First-principles data

Formula, Space group, Theory, Remark, Result
BaAc2P2, P4/nmm, GGA-PBE, -, magnetic moment per formula unit 0.00 μB
VInO2, R-3m, PBEsol+SOC, another spin order may be lower, total spin moment 1.71 μB/formula unit
Fe₇Nb(PO₄)₁₂, "P1, triclinic", r²SCAN+U, -, magnetic moment per formula unit 3.31 μB
MgMo₃S₄, "P1, triclinic", r²SCAN+rVV10, -, magnetic moment per formula unit 0.00 μB
Ti4CoN2, Cmcm, r²SCAN+rVV10, the magnetic order is undecided, total magnetic moment 0.00 μB per formula unit
HgIn₄Te₃, "P2/c, monoclinic", r²SCAN, -, net magnetic moment per formula unit 0.00 μB
Pt₃AlO₂, "P3m1, trigonal", r²SCAN, -, net magnetic moment 0.00 μB per formula unit
FeSO4, Pnma, r²SCANh, in its own antiferromagnetic order, net moment per formula unit 0.00 μB
MnPd₁₂Ga₃, "P4/mmm, tetragonal", r²SCAN, -, magnetic moment 0.00 μB per formula unit
Ag₂PtO₃, "C2/m, monoclinic", r²SCAN, -, magnetic moment 0.00 μB/formula unit
VTaGe, P-62m, GGA-PBEsol, -, net moment 0.99 μB per formula unit
CuTiTe₂, "P2₁/m, monoclinic", r²SCAN, -, magnetic moment 1.01 μB per formula unit
Fe2Ni3, I4/mmm, PBEsol+SOC, -, net magnetic moment 7.08 μB per formula unit
MgMoF₆, "R3̄, rhombohedral", r²SCAN, doubtful: it relaxed to a cell whose proportions differ from the given one's by over 8%, total spin moment per formula unit 2.0 μB
Li3Ga7, R-3m, r²SCAN, -, net moment 0.00 μB/formula unit
ScNb2Pd9, P4/mmm, r²SCAN, -, total spin moment 1.16 μB per formula unit
MnIr₃, "Pm3̄m, cubic", r²SCAN+SOC, other calculations of this phase find no net moment, net moment 2.47 μB per formula unit
UBiTe, P4/nmm, GGA-PBEsol, -, total magnetic moment 2.61 μB/formula unit
Ru₃Ir₂Co₇, "P3m1, trigonal", BEEF-vdW, another spin order may be lower, magnetic moment per formula unit 11.28 μB
Mg₃Pt₃Zn₂, "Immm, orthorhombic", r²SCAN, -, net moment per formula unit 0.00 μB
AlAsO₄, "I4₁md, tetragonal", r²SCAN, -, net magnetic moment 0.00 μB/formula unit
TlMnScF6, P312, r²SCAN+U, -, magnetic moment per formula unit 5.00 μB
KGeI₃, "Pnma, orthorhombic", r²SCAN+rVV10, -, net moment per formula unit 0.00 μB
CrMnP2, P-3m1, GGA-PBE, another spin order may be lower, total magnetic moment 1.34 μB/formula unit
La3Si2, P4/mbm, r²SCAN0, -, total spin moment per formula unit 0.93 μB
Tl₄Mn₃Se₅, "Cm, monoclinic", r²SCAN+rVV10, -, total magnetic moment 0.00 μB per formula unit
CuMnF₄, "I4/mcm, tetragonal", r²SCAN, -, net moment 4.00 μB/formula unit
Rb₃PuO₄(OH)₂·H₂O, "P2₁/c, monoclinic", r²SCAN, -, net magnetic moment per formula unit 1.00 μB
MnSn₂, "I4/mcm, tetragonal", N12, other calculations of this phase find no net moment, magnetic moment per formula unit 1.84 μB
YB₃O₆, "Pbcn, orthorhombic", r²SCAN, -, total spin moment per formula unit 0.00 μB
Sn₂FeNbO₆, "P4/mmm, tetragonal", r²SCAN, another spin order may be lower, magnetic moment 4.79 μB/formula unit
Ge(TeO₃)₂, "P2₁, monoclinic", GGA-PBE, -, total magnetic moment 0.00 μB/formula unit